We ran r²SCAN+U on Mn2NbO7P in Cm (at 300 K) and found that its lattice thermal conductivity is 2.5 W/(m K), its isotopically pure lattice thermal conductivity is 2.5 W/(m K), its lattice thermal conductivity in 100 nm grains is 2.0 W/(m K), its lattice thermal diffusivity is 1.1 mm²/s, its isochoric heat capacity is 2.33 MJ/(m³ K) and its heat capacity weighted anharmonic linewidth percent of frequency is 3.8.
We ran r²SCAN on Ga2LiKCs4F12 in R-3m and found that its calculated least direct gap is 7.35 eV.
We ran r²SCAN+rVV10 on RbPdSe in C2/m and found that its unscreened plasma energy of free electrons is 3.11 eV, its least unscreened plasma energy over polarisations is 0.12 eV, its lowest plasmon is 2.36 eV, its width of clear window above plasmon is 0.74 eV, its sunlight absorbed by an opaque piece is 68 % and its daylight through a 10 nm film is 85 %.
When ZnPt2RhMg2Y3 in Amm2 is calculated with r²SCAN, the absorption of a small sphere in water (400 to 700 nm) is 21 μm²/μm³ and the absorption of a small sphere in water (700 to 1350 nm) is 5.5 μm²/μm³.
We ran r²SCAN+rVV10 on Cs2MnTe2 in Ibam (at 300 K) and found that its frequency below which heat is carried in 100 nm grains (50%) is 25 cm-1 and its frequency below which heat is carried in 100 nm grains (90%) is 65 cm-1.
When HgPuP2O8 in C2/m is calculated with r²SCAN, the volume is 16 Å³ per atom.
When Sr2Pd2Sn3 intermetallic in C2/m is calculated with r²SCAN, the states at the Fermi level is 0.48 per eV per atom.
We ran r²SCAN on the (001) facet of Co3Ga intermetallic in P4/mmm and found that its work function is 4.6 eV.
When the (001) facet of potassium indium sulfide (KInS) in Cmcm (6.0 Å film) is calculated with r²SCAN+rVV10, the surface energy is 0.3 J/m².
When 1T'-tantalum ditelluride in C2/m is calculated with BEEF-vdW, the density of states within about 0.4 eV of the Fermi level is 0.422 states/eV per atom.
When barium strontium telluride (BaSr2Te3) in P-3m1 is calculated with r²SCAN+rVV10, the calculated least direct gap is 2.58 eV and the calculated band gap with spin-orbit coupling is 1.70 eV.
We ran r²SCAN+rVV10 on La2O2Te(103) with a cubic La(110) overlayer and found that its shortest distance across is 2.36 Å and its interface dipole is 0.59 eV.
We ran PBEsol + SOC on TaSiAs in P4/nmm and found that its electron phonon coupling lambda is 0.23, its three lowest branches share of lambda is 26 %, its superconducting temperature is 0.00 K, its superconducting temperature anisotropic is 0.00 K, its Sommerfeld coefficient with phonon enhancement is 2.1 mJ/(K² mol of formula units) and its states of both spins at Fermi level is 0.24 per eV per atom.
We ran r²SCAN on Sr2Zn3GaGe4 in P-4m2 and found that its electrons per atom (filled shells, Zn 3d) is 10, its band centre from the Fermi level (filled shells, Zn 3d) is -7.83 eV, its electrons per atom (filled shells, Ga 4s) is 1.2, its band centre from the Fermi level (filled shells, Ga 4s) is -6.89 eV, its electrons per atom (filled shells, Ga 4p) is 2.2 and its band centre from the Fermi level (filled shells, Ga 4p) is -4.66 eV.
We ran EAM (force field) on Ti5Ta intermetallic in Cmmm and found that its lowest optical phonon at the zone centre (negative if imaginary) is 36.69 cm⁻¹.
When Ti2YS4I in P4/mmm is calculated with LDA, the density of states within about 0.2 eV of the Fermi level is 0.637 states/eV per atom.
We ran HSE06 on Ca migration by the interstitial mechanism in InGaAs2 in P-4m2 (ordered zinc-blende, charge +2) and found that its migration barrier (within the (0 0 1) plane) is 1.26 eV.
We ran r²SCAN on SnGeP2O8 in C2/m and found that its field gradient Vzz (P) is -2.99 ×10²¹ V/m² and its field gradient's asymmetry (P) is 0.02.
When Nb2Co12P7 in P-6 is calculated with r²SCAN, the bulk modulus is 241 GPa.
We ran r²SCAN + SOC on BaRu2Ge2 in Fddd (remark: The undoped crystal's own electrons and holes change the coefficient by 10 μV/K or more up to 10²¹ per cm³ at 300 K, up to 10²¹ at 600 K and up to 10²¹ at 900 K, and the second set's often at heavier doping and lower temperature too. Those values hang on the overlap, and on giving electrons and holes the same relaxation time. HSE06 gives these bands no gap) and found that its undoped Seebeck coefficient (c, 300 K) is 92 μV/K, its undoped Seebeck coefficient (c, 600 K) is 102 μV/K and its undoped Seebeck coefficient (c, 900 K) is 85 μV/K.
We ran r²SCAN+rVV10 with HSE06 band edges on a vanadium substitutional on Zn in barium zinc antimonide (Ba2ZnSb2) in Ibam and found that its unpaired electrons (charge +1) is 2 and its unpaired electrons (charge 0) is 3.
When Ca3Au4P2 in C2/m is calculated with r²SCAN, the colour CIELAB (L*) is 75, the colour CIELAB (a*) is -2, the colour CIELAB (b*) is 2 and the colour CIELAB (C*) is 3.
We ran B3LYP on Li2Pd3B in P4332 and found that its formation energy is -0.6 eV per atom.
We ran HSE06 on In5PAs2Sb2 in Imm2 and found that its calculated band gap is 0.3 eV.
We ran r²SCAN+rVV10 on TiAuGa2 intermetallic in P4/mmm (on the lattice of TiAuAl2) and found that its density of states within about 0.2 eV of the Fermi level is 0.447 states/eV per atom and its mean Fermi velocity is 5.291 10⁵ m/s.
We ran HSE06 with r²SCAN's spin-orbit shift on monolayer HfSe2 stacked on monolayer Mo0.5W0.5Se2 and found that its calculated lower sheet's gap is 1.76 eV and its calculated upper sheet's gap is 1.13 eV.
When sodium lithium vanadium oxide (NaLiV2O6) in C2/c is calculated with r²SCAN shifted to the HSE06 gap, the refractive index at 589 nm (at 18° from c) is 1.91, the refractive index at 589 nm (along b) is 1.99 and the refractive index at 589 nm (at 40° from a) is 2.02.
When magnesium zinc cadmium telluride (MgZnCd2Te4) in Pm is calculated with HSEsol, the mean electron effective mass is 0.12 electron masses.
When iron(II) sulfide in Cmme (at 600 K) is calculated with r²SCAN+rVV10, the cubic forces at classical thermal displacements percent of harmonic is 28, the four phonon percent of heat carrying phonons scattering is 31 and the tunnelling percent of conductivity is 1.
When Ag2Au2Ga3 intermetallic in C2/m is calculated with r²SCAN, the states at Fermi level with spin-orbit coupling is 0.25 per eV per atom.
We ran r²SCAN on lanthanum platinum gold phosphide (La2Pt4AuP3) in P-4m2 and found that its unscreened plasma energy of free electrons is 3.64 eV, its least unscreened plasma energy over polarisations is 2.62 eV, its lowest plasmon is 13.69 eV, its sunlight absorbed by an opaque piece is 49 %, its daylight through a 10 nm film is 26 % and its width of hyperbolic range is 0.00 eV.
When yttrium zirconium nitride (Y3ZrN4) in Cmmm is calculated with r²SCAN, the wavelength (dip in reflectance) is 650 nm and the reflectance (dip in reflectance) is 1 %.